Compound	Space group	Case	Method	Remark	Result	observed
orthorhombic-I zirconia	-	Nb at the Zr position	HSE06 hybrid DFT	-	(1+/0) donor level above the valence band 3.74 eV; (1+/0) donor level below the conduction band 1.63 eV; (0/1-) acceptor level above the valence band 4.33 eV; (0/1-) acceptor level below the conduction band 1.05 eV	-
monoclinic Ag2In2TeSe3	C2	-	r2SCAN + spin-orbit coupling	The undoped crystal's own electrons and holes change the coefficient by 10 μV/K or more up to 10¹⁸ per cm³ at 600 K and up to 10¹⁹ at 900 K, and the second set's often at heavier doping and lower temperature too. Those values, of which some even have their sign reversed, hang on the gap, and on giving electrons and holes the same relaxation time. r2SCAN usually makes a gap too narrow. HSE06 gives these bands a gap of 0.85 eV	Seebeck coeff. (intrinsic, 3rd most conductive direction, 300 K) -531 uV/K; Seebeck coeff. (intrinsic, 3rd most conductive direction, 600 K) -269 uV/K; Seebeck coeff. (intrinsic, 3rd most conductive direction, 900 K) -186 uV/K	-
non-crystalline Ti0.51Te0.49O2	-	-	r2SCAN+rVV10	a learned potential made the glass	phonon heat capacity Cv(500 K) in the harmonic approximation 0.560 J/g·K; phonon heat capacity Cv(600 K) in the harmonic approximation 0.579 J/g·K	-
monoclinic K3AmO4	P2/c	-	r2SCAN meta-GGA	-	convex hull distance ΔE_hull 0.0 meV/atom; energy of cohesion 4.15 eV per atom; ρ 5.00 g/cc; DFT+SOC formation energy -2.196 eV per atom	-
cubic K2LuIO6	Fm-3m	-	r2SCAN meta-GGA	-	volume per atom 13.5 Å³/atom	-
tetragonal cadmium orthosilicate (Cd2SiO4)	I4/mmm	-	r2SCAN meta-GGA	-	lowest zone-center optical phonon frequency (negative if imaginary) 101.6 cm-1; mean clamped-ion dielectric constant 4.396; polarization-averaged long-wavelength refractive index 2.097; Δn (ne − no) -0.023	Cd2SiO4 (Fddd): size of the birefringence 0.014 (at 589 nm)
orthorhombic Sr2Pd4ZnP3	C222	Li at the Pd position (site 1 of 3), 1 in 12	PET-OMAD-S (machine-learned potential)	-	ΔE_sub -0.16 eV	-
tetragonal Sr2Pt4Ga3As	P-4m2	-	r2SCAN meta-GGA	-	formation energy from the elements -0.92 eV per atom	-
tetragonal VFeNiGa	I-4m2	-	r2SCAN meta-GGA	-	bare plasma frequency ωpl 3.23 eV; rms electron group velocity at EF 2.75 ×10⁵ m/s; figure of merit ρ0λ 13.4 ×10⁻¹⁶ Ω m²; lowest Drude plasma frequency 3.15 eV; highest plasma frequency ωp in any direction 3.40 eV; ρλ product along the best axis 12.0 ×10⁻¹⁶ Ω m²	-
Sb2As	C2/m	-	r2SCAN+rVV10	-	formation energy from the elements 0.07 eV per atom	-
orthorhombic NdErNi	Cmcm	-	r2SCAN meta-GGA	-	bulk modulus B 52 GPa	-
ThCr2Si2-type HoIr2Si2	-	-	r2SCAN meta-GGA	-	mean Bader effective charge QB of Ho 1.72 e; mean Bader effective charge QB of Ir -1.64 e; mean Bader effective charge QB of Si 0.79 e	-
tetragonal RuCuZn2	P4/mmm	-	PET-OMAD-S (machine-learned potential)	-	volume per atom 12.7 Å³/atom	-
monoclinic CaPd2F6	C2/c	holes	r2SCAN + spin-orbit coupling	The undoped crystal's own electrons and holes change the coefficient by 10 μV/K or more up to 10¹⁹ per cm³ at 900 K, and the second set's often at heavier doping and lower temperature too. Those values hang on the gap, and on giving electrons and holes the same relaxation time. r2SCAN usually makes a gap too narrow. HSE06 gives these bands a gap of 2.71 eV	peak thermoelectric power factor per relaxation time at 300 K 11 ×10¹⁰ W/(m K² s); peak thermoelectric power factor per relaxation time at 600 K 19 ×10¹⁰ W/(m K² s); peak thermoelectric power factor per relaxation time at 900 K 24 ×10¹⁰ W/(m K² s)	-
tetragonal CuAuIn2Se4	I-42m	-	r2SCAN + spin-orbit coupling	The undoped crystal's own electrons and holes change the coefficient by 10 μV/K or more up to 10¹⁹ per cm³ at 300 K, up to 10²⁰ at 600 K and up to 10²⁰ at 900 K, and the second set's often at heavier doping and lower temperature too. Those values, of which some even have their sign reversed, hang on the gap, and on giving electrons and holes the same relaxation time. r2SCAN usually makes a gap too narrow. HSE06 gives these bands a gap of 0.22 eV	conductivity-to-relaxation-time ratio (undoped, a direction, 300 K) 0.98 ×10¹⁸ per Ω m s; conductivity-to-relaxation-time ratio (undoped, a direction, 600 K) 2.5 ×10¹⁸ per Ω m s; conductivity-to-relaxation-time ratio (undoped, a direction, 900 K) 4.6 ×10¹⁸ per Ω m s; relaxation-time-normalized electrical conductivity of the undoped crystal parallel to the c axis at 300 K 0.80 ×10¹⁸ per Ω m s; relaxation-time-normalized electrical conductivity of the undoped crystal parallel to the c axis at 600 K 2.4 ×10¹⁸ per Ω m s; relaxation-time-normalized electrical conductivity of the undoped crystal parallel to the c axis at 900 K 4.4 ×10¹⁸ per Ω m s	-
Ti8N7	Fm-3m	-	r2SCAN meta-GGA	-	bulk modulus B 264 GPa	-